Crystal & Space group & Method & Ni-site m$_{spin}$ magnitude (incl. SOC, excl. 4f moments) [μ_B] \\
\hline
rhombohedral TbBiNi$_2$O$_6$ & R3 & r²SCAN+U & 1.69 \\